{"formula": "Li1 S2 V1", "sg": "C2/m, no. 12", "xc": "PBEsol", "unit cell volume (8 atoms) [Å³]": 115.4}
{"formula": "Co2 Cs8 I3 Se6", "sg": "Cm, no. 8", "xc": "r2SCAN+rVV10", "cell volume V [Å³]": 1536, "number of formula units Z": 2}
{"formula": "C₄H₈N₂O₂Se", "sg": "P1̄, no. 2", "xc": "rVV10", "conventional cell volume (34 atoms) [Å³]": 327.9}
{"formula": "KPb2F5", "sg": "Imm2", "xc": "r²SCAN", "volume of the unit cell [Å³]": 317.3, "number of formula units Z": 2}
{"formula": "AgCd2AlSe4", "sg": "Pmn21", "xc": "HSE06+D3", "unit cell volume [Å³]": 411.0, "number of atoms in the cell": 16}
{"formula": "Al1 Ga3 P4", "sg": "R3m, no. 160", "xc": "PBEsol", "unit-cell volume (hexagonal axes) [Å³]": 484.4, "number of formula units Z": 3}
{"formula": "alpha-Cu(NO₃)₂", "xc": "r2SCAN+U+rVV10", "unit cell volume (Z = 4) [Å³]": 445.7}
{"formula": "Ga1 Hf2 Si1", "sg": "P2₁/m, no. 11", "xc": "r²SCAN", "unit-cell volume [Å³]": 141.4, "number of atoms in the cell": 8, "volume per atom [Å³]": 17.67}
{"formula": "As1 Cu1 Se1 Sn1", "sg": "R3m, no. 160", "xc": "r²SCAN", "unit cell volume (hexagonal axes, 12 atoms) [Å³]": 292.2}
{"formula": "Ag3 Cu1 F6", "sg": "P2₁/c, no. 14", "xc": "r²SCAN", "unit cell volume [Å³]": 268.0, "number of atoms in the cell": 20, "volume per atom [Å³]": 13.40}
{"formula": "LiTiCuZn", "sg": "F-43m", "xc": "r²SCAN", "cell volume V (16 atoms) [Å³]": 220.0}
{"formula": "Ni1 Pd1 Si2 Zr1", "sg": "I4̄m2, no. 119", "xc": "r²SCAN", "volume of the conventional unit cell [Å³]": 147.0, "number of formula units Z": 2}
{"formula": "Al1 N3 Zr4", "sg": "Pm3̄m, no. 221", "xc": "TM", "cell volume (Z = 1) [Å³]": 112.3}
{"formula": "Bi4 La3 Sb1 Y2", "sg": "Imm2, no. 44", "xc": "PBEsol", "volume of the conventional unit cell [Å³]": 658.6, "number of atoms in the cell": 20}
{"formula": "As1 Ba1 Pd1", "sg": "P6̄m2, no. 187", "xc": "r2SCAN+SOC", "unit cell volume (3 atoms) [Å³]": 78.63, "volume per atom [Å³]": 26.21}
{"formula": "Ca2 K3 O6 Sb1", "sg": "C2/m, no. 12", "xc": "r²SCAN", "cell volume [Å³]": 362.6, "number of formula units Z": 2}
{"formula": "S1 Te1 Zn2", "sg": "R3m, no. 160", "xc": "Stillinger-Weber (force field)", "cell volume V (hexagonal axes) [Å³]": 291.4, "number of formula units Z": 3}
{"formula": "Ag1 Pt2 Se3", "sg": "P3̄m1, no. 164", "xc": "B1WC", "unit-cell volume [Å³]": 240.4, "number of atoms in the cell": 12, "volume per atom [Å³]": 20.03}
{"formula": "Ga1 Mg2 O4", "sg": "I4/mmm, no. 139", "xc": "r²SCAN", "volume of the conventional unit cell (14 atoms) [Å³]": 150.4, "volume per atom [Å³]": 10.74}
{"formula": "C1 N2 Nb2 Ta1", "sg": "P6̄m2, no. 187", "xc": "PBEsol", "cell volume [Å³]": 65.03, "number of formula units Z": 1}
{"formula": "Se5 Si1 V2", "sg": "P1̄, no. 2", "xc": "r2SCAN+rVV10", "conventional cell volume (32 atoms) [Å³]": 680.0}
{"formula": "Mg1 Pt8", "sg": "I4/mmm, no. 139", "xc": "r²SCAN", "volume of the unit cell (Z = 2) [Å³]": 273.8, "volume per atom [Å³]": 15.21}
{"formula": "Ga1 Ru2 Zr1", "sg": "P4/mmm, no. 123", "xc": "r²SCAN", "cell volume V [Å³]": 61.08, "number of atoms in the cell": 4}
{"formula": "I1 Li1 Ni2 O6", "sg": "R3, no. 146", "xc": "SevenNet-0 (machine-learned potential)", "unit cell volume (hexagonal axes) [Å³]": 327.9, "number of formula units Z": 3}
{"formula": "Ba2ZnWO6", "sg": "Fm-3m", "xc": "HSE06", "volume of the unit cell (Z = 4) [Å³]": 536.0}
{"formula": "Fe2 Hf1 O6 Zn1", "sg": "R3, no. 146", "xc": "PET-OMat-S (machine-learned potential)", "conventional cell volume (hexagonal axes, 30 atoms) [Å³]": 335.5}
{"formula": "Bi1 Sc1 Zr2", "sg": "Cmcm, no. 63", "xc": "PET-OMAD-S (machine-learned potential)", "cell volume V [Å³]": 375.1, "number of atoms in the cell": 16}
{"formula": "Br6 Cs2 Pb1 Sn1", "sg": "P4/mmm, no. 123", "xc": "revPBE+D3(BJ)", "volume of the conventional unit cell (10 atoms) [Å³]": 401.3}
{"formula": "B1 O4 P1", "sg": "C222₁, no. 20", "xc": "HSE06", "volume of the conventional unit cell [Å³]": 252.0, "number of formula units Z": 4}
{"formula": "Mo3 Se8 Sn1", "sg": "R3̄, no. 148", "xc": "HSE06", "cell volume V (hexagonal axes, 36 atoms) [Å³]": 777.9, "volume per atom [Å³]": 21.61}
{"formula": "BaPd", "sg": "Cmcm", "xc": "r²SCAN", "cell volume V (8 atoms) [Å³]": 245.0, "volume per atom [Å³]": 30.63}
{"formula": "Mo1 N1 Zr2", "sg": "Immm, no. 71", "xc": "HSE06", "unit cell volume [Å³]": 132.5, "number of formula units Z": 2}